Simulation summary

[r²SCAN+U] YMg30CoO32 (P4/mmm): m*_DOS (electrons) = 0.30 m₀, effective density of states at the conduction band edge at 300 K = 4e+18 per cm³, energy offset of the next same-spin conduction band = 1.29 eV, E_CBM(opposite spin) − E_CBM = 0.02 eV, valence-band density-of-states effective mass = 24 m₀, valence band effective density of states N_v at 300 K = 3e+21 per cm³
[r2SCAN] Tl3BeF5 (I4/mcm): m*_DOS (electrons) = 0.87 m₀, effective density of states at the conduction band edge at 300 K = 2e+19 per cm³, energy of the next conduction band above the lowest one = 0.79 eV, effective hole mass = 1.5 m₀, valence-band density-of-states effective mass = 2.9 m₀, valence band effective density of states N_v at 300 K = 1.2e+20 per cm³
[r²SCAN+rVV10] C4H22Cl3NdO10 (P-1): m*_DOS (electrons) = 0.67 m₀, effective density of states at the conduction band edge at 300 K = 1.4e+19 per cm³, energy of the next conduction band above the lowest one = 0.91 eV, effective hole mass = 8.5 m₀, valence-band density-of-states effective mass = 7.6 m₀, valence band effective density of states N_v at 300 K = 5.2e+20 per cm³
[r2SCAN] LiAg3O2 (Ibam): m*_DOS (electrons) = 1.1 m₀, effective density of states at the conduction band edge at 300 K = 3.1e+19 per cm³, energy of the next conduction band above the lowest one = 0.60 eV, effective hole mass = 0.71 m₀, valence-band density-of-states effective mass = 0.91 m₀, valence band effective density of states N_v at 300 K = 2.2e+19 per cm³
[r²SCAN+U] SrMgVF6 (P-31c): m*_DOS (electrons) = 0.35 m₀, effective density of states at the conduction band edge at 300 K = 5.2e+18 per cm³, energy offset of the next same-spin conduction band = 1.26 eV, E_CBM(opposite spin) − E_CBM = 0.23 eV, valence-band density-of-states effective mass = 41 m₀, valence band effective density of states N_v at 300 K = 6.5e+21 per cm³
[r²SCAN+rVV10] In2Te3 (Cc): m*_DOS (electrons) = 0.14 m₀, effective density of states at the conduction band edge at 300 K = 1.3e+18 per cm³, energy of the next conduction band above the lowest one = 0.06 eV, effective hole mass = 0.59 m₀, valence-band density-of-states effective mass = 0.93 m₀, valence band effective density of states N_v at 300 K = 2.2e+19 per cm³ [measured: In2Te3 (F-43m): hole mass = 1.23 m_e (300 K)]
[r2SCAN] RbPu2F7 (Cmmm): m*_DOS (electrons) = 15 m₀, effective density of states at the conduction band edge at 300 K = 1.5e+21 per cm³, energy offset of the next same-spin conduction band = 0.00 eV, E_CBM(opposite spin) − E_CBM = 1.08 eV, effective hole mass = 41 m₀, valence-band density-of-states effective mass = 24 m₀
[r²SCAN+rVV10] Cs3Ce2US6 (C2/m): m*_DOS (electrons) = 0.76 m₀, effective density of states at the conduction band edge at 300 K = 1.7e+19 per cm³, energy offset of the next same-spin conduction band = 0.30 eV, E_CBM(opposite spin) − E_CBM = 0.20 eV, effective hole mass = 47 m₀, valence-band density-of-states effective mass = 16 m₀
[r²SCAN+U] MgMn4Si8O22 (P-1): m*_DOS (electrons) = 17 m₀, effective density of states at the conduction band edge at 300 K = 1.7e+21 per cm³, energy offset of the next same-spin conduction band = 0.09 eV, valence-band density-of-states effective mass = 15 m₀, valence band effective density of states N_v at 300 K = 1.5e+21 per cm³, separation of the two highest valence bands in the VBM spin channel = 0.23 eV
[r²SCAN+rVV10] Tl4Nb2O7 (P-3m1): m*_DOS (electrons) = 0.73 m₀, effective density of states at the conduction band edge at 300 K = 1.6e+19 per cm³, energy of the next conduction band above the lowest one = 1.16 eV, effective hole mass = 0.72 m₀, valence-band density-of-states effective mass = 0.70 m₀, valence band effective density of states N_v at 300 K = 1.5e+19 per cm³
[r²SCAN+rVV10] RbCeAgS3 (Cmcm): m*_DOS (electrons) = 34 m₀, effective density of states at the conduction band edge at 300 K = 4.9e+21 per cm³, energy of the next conduction band above the lowest one = 0.00 eV, effective hole mass = 1.9 m₀, valence-band density-of-states effective mass = 3.1 m₀, valence band effective density of states N_v at 300 K = 1.4e+20 per cm³
[r2SCAN] Bi12RuO20 (I23): m*_DOS (electrons) = 2.7 m₀, effective density of states at the conduction band edge at 300 K = 1.1e+20 per cm³, energy of the next conduction band above the lowest one = 0.00 eV, effective hole mass = 7.7 m₀, valence-band density-of-states effective mass = 11 m₀, valence band effective density of states N_v at 300 K = 9.5e+20 per cm³
[r²SCAN+U] Sr3LaCr2Mo2O12 (Pm): m*_DOS (electrons) = 0.53 m₀, effective density of states at the conduction band edge at 300 K = 9.7e+18 per cm³, energy offset of the next same-spin conduction band = 0.56 eV, E_CBM(opposite spin) − E_CBM = 0.95 eV, effective hole mass = 2.2 m₀, valence-band density-of-states effective mass = 2.2 m₀
[r2SCAN] YSc(BO3)2 (R-3): m*_DOS (electrons) = 3.9 m₀, effective density of states at the conduction band edge at 300 K = 1.9e+20 per cm³, energy of the next conduction band above the lowest one = 0.32 eV, effective hole mass = 2.2 m₀, valence-band density-of-states effective mass = 5.5 m₀, valence band effective density of states N_v at 300 K = 3.3e+20 per cm³
[r2SCAN] Na5TlO4 (Pbca): m*_DOS (electrons) = 0.40 m₀, effective density of states at the conduction band edge at 300 K = 6.4e+18 per cm³, energy of the next conduction band above the lowest one = 1.15 eV, effective hole mass = 33 m₀, valence-band density-of-states effective mass = 18 m₀, valence band effective density of states N_v at 300 K = 1.9e+21 per cm³
[r²SCAN+rVV10] C10H6Cl3NO2S (P-1): m*_DOS (electrons) = 8.0 m₀, effective density of states at the conduction band edge at 300 K = 5.7e+20 per cm³, energy of the next conduction band above the lowest one = 0.13 eV, effective hole mass = 8.0 m₀, valence-band density-of-states effective mass = 7.2 m₀, valence band effective density of states N_v at 300 K = 4.8e+20 per cm³